compound; space group; case; functional; result
Bi1 Pd1 Sb1; F-43m; Sb-121 Mossbauer data; r²SCAN+rVV10; "antimony isomer shift referenced to InSb -2.33 mm/s; Sb quadrupole coupling constant 0.00 mm/s"
Na4In3SbSe8; R-3m; 121Sb Mössbauer spectrum; r²SCAN+rVV10; "antimony isomer shift referenced to InSb -8.62 mm/s; Sb quadrupole coupling constant -0.46 mm/s; zz component of the Sb electric-field-gradient tensor in its principal axis system 1.04 ×10²¹ V/m²; EFG asymmetry parameter η at the Sb site 0.00"
S3 Sb1 Y1; P2_1/m; Sb-121 Mossbauer data; r²SCAN+rVV10; "antimony isomer shift referenced to InSb -5.94 mm/s; Sb quadrupole coupling constant 6.97 mm/s; zz component of the Sb electric-field-gradient tensor in its principal axis system -15.9 ×10²¹ V/m²; EFG asymmetry parameter η at the Sb site 0.36"
Pt6 Sb1 Sc1; P4/mmm; Sb-121 Mossbauer data; DFT-r2SCAN; "antimony isomer shift referenced to InSb 0.64 mm/s; Sb quadrupole coupling constant -1.29 mm/s; zz component of the Sb electric-field-gradient tensor in its principal axis system 2.94 ×10²¹ V/m²; EFG asymmetry parameter η at the Sb site 0.00"